First-principles data

Calculations on V4BaCs2O12 in P4/mmm, tetragonal with DFT-PBEsol yield a cell volume V of 368.4 Å³ and a number of formula units Z of 1.
Calculations on ScIn5N6 in R3, rhombohedral with DFT-PBEsol yield a conventional cell volume (hexagonal axes, 36 atoms) of 549.9 Å³ and a volume per atom of 15.28 Å³.
Calculations on Al2Pt2LaAg in P-3m1, trigonal with DFT-PBEsol yield a volume of the conventional unit cell (6 atoms) of 113.0 Å³.
Calculations on ordered TaSe1.5S0.5 in P-1, triclinic with r2SCAN+rVV10 yield a volume of the conventional unit cell of 263.0 Å³, a number of atoms in the cell of 12 and a volume per atom of 21.92 Å³.